Calculated properties

Formula  Symmetry  Theory  Result
TaNb3C4  P-6m2  DFT-LDA  unit-cell volume 102.0 Å³; number of formula units Z 1
RbV3(SO4)2(OH)6  R-3m, no. 166  r2SCAN+U  unit-cell volume (hexagonal axes) 827.6 Å³; number of atoms in the cell 78; volume per atom 10.61 Å³
Ba2AlTaO6  Fm-3m, no. 225  DFT-LDA  unit-cell volume 487.1 Å³; number of formula units Z 4
ZnZrN2  Ima2, no. 46  GGA-PBEsol  unit-cell volume 281.4 Å³; number of formula units Z 4
kagome-staircase Ni3V2O8  -  GGA-PBE  unit-cell volume (52 atoms) 561.1 Å³
Ti3NiSi4  Pm, no. 6  MACE-MPA-0 (machine-learned potential)  unit-cell volume (8 atoms) 112.0 Å³
Y4Co4InGa  C2, no. 5  r2SCAN meta-GGA  unit-cell volume 384.4 Å³; number of atoms in the cell 20
YScInN3  Cmmm, no. 65  GGA-PBE  unit-cell volume 317.4 Å³; number of formula units Z 4
Rb2PbSnBi2  P3m1, no. 156  r2SCAN+rVV10  unit-cell volume (Z = 1) 244.4 Å³
AlPO4  I41/amd  r2SCAN meta-GGA  unit-cell volume 211.9 Å³; number of formula units Z 4
Al5InSb6  P31m, no. 157  HSE06 hybrid DFT  unit-cell volume 362.2 Å³; number of atoms in the cell 12
KBaBr3  R-3, no. 148  r2SCAN meta-GGA  unit-cell volume (hexagonal axes, Z = 6) 1284 Å³